DFT results

Q: What does r2SCAN+rVV10 give for a (10-10) slab of La3P2Te (P-3m1) (top layer half a plane of LaTe, then LaP)?
A: The mean tensile surface stress (τ_11 + τ_22)/2 is 0.2 N/m.

Q: What does r2SCAN meta-GGA give for a (001) slab of AuLa (Pnma) (top layer AuLa, then AuLa)?
A: The mean tensile surface stress (τ_11 + τ_22)/2 is 0.9 N/m.

Task: estimate the r2SCAN meta-GGA result for the (0001) surface of Mg2AuAl (P63/mmc) (ending in Mg over AuAl).
Answer: mean tensile surface stress (τ_11 + τ_22)/2 0.9 N/m

Q: What does r2SCAN meta-GGA give for the (10-10) surface of MoAl5 (P6322) (ending in half a plane of Al over MoAl3)?
A: The mean tensile surface stress (τ_11 + τ_22)/2 is 0.6 N/m.

Q: What does r2SCAN+rVV10 give for a (101) slab of MnBaSbF (P4/nmm) (top layer Ba, then MnF)?
A: The mean tensile surface stress (τ_11 + τ_22)/2 is -0.1 N/m.

Q: What does r2SCAN meta-GGA give for a (10-11) slab of Sn3Zr5P (P6_3/mcm) (top layer half a plane of Zr2P, then ZrSn)?
A: The mean tensile surface stress (τ_11 + τ_22)/2 is 1.3 N/m.

Task: estimate the r2SCAN meta-GGA result for a (010) slab of ordered Mg0.5Zn0.5S (Pna2_1) (top layer MgZnS2, then MgZnS2, pattern: 2 of 2 that end so).
Answer: mean tensile surface stress (τ_11 + τ_22)/2 0.2 N/m

Task: estimate the r2SCAN meta-GGA result for a (010) slab of AlZr3C (Cmcm) (top layer half a plane of Al, then 2 Zr).
Answer: mean tensile surface stress (τ_11 + τ_22)/2 2.2 N/m

Q: What does r2SCAN meta-GGA give for the (130) surface of W2MoCoB3 (Cmcm) (ending in 2 B over W2B)?
A: The mean tensile surface stress (τ_11 + τ_22)/2 is 4.6 N/m.

Q: What does r2SCAN meta-GGA give for a (100) slab of TiGeO4 (Cmmm) (top layer O, then TiGeO2)?
A: The mean tensile surface stress (τ_11 + τ_22)/2 is 1.1 N/m.

Q: What does r2SCAN meta-GGA give for a (100) slab of PbAu2Ca2 (P4/mbm) (top layer half a plane of Pb, then Au)?
A: The mean tensile surface stress (τ_11 + τ_22)/2 is 1.3 N/m.

Q: What does r2SCAN meta-GGA give for a (001) slab of Cu2SmGe2 (I4/mmm) (top layer half a plane of Sm, then Ge)?
A: The mean tensile surface stress (τ_11 + τ_22)/2 is 0.3 N/m.